Q: What does r²SCAN+rVV10 give for a (001)-oriented ordered MgTe0.2Se0.8 surface (I-4m2) (outermost layer a half layer of Te, subsurface Mg)?
A: The surface energy is 0.93 J/m².

Q: What does r2SCAN give for the (100) surface of Al5Sb3Te3 (Pmm2)?
A: The surface energy is 0.51 J/m².

Q: What does PBEsol give for a (100)-oriented ordered Hf0.5Ti0.5TaGe surface (I4mm) (7.6 Å thick layer)?
A: The surface energy is 2.46 J/m².

Q: What does r2SCAN give for a (1-10)-oriented ordered Cu2Cd0.5Zn0.5GeO4 surface (P1) (remark: may be polar)?
A: The surface energy is 0.59 J/m².